We ran DFT-r2SCAN on He in an interstitial position (He_i) in trigonal YAl3C3 (P-31m) and found that its binding energy of one added He atom is -0.56 eV, its volume that one added He atom takes up is 1.7 Å³ and its change of the cell's net moment with one He atom added is 0.00 μB.

When interstitial He in La2Zr2O7 (Fd-3m) is calculated with DFT-r2SCAN, the binding energy of one added He atom is -0.89 eV, the volume that one added He atom takes up is 2.5 Å³ and the change of the cell's net moment with one He atom added is 0.00 μB.

When interstitial He in Zr7C3O6 (P-31m) is calculated with DFT-r2SCAN (remark: in a cell of 16 atoms), the binding energy of one added He atom is -0.40 eV and the volume that one added He atom takes up is 2.4 Å³.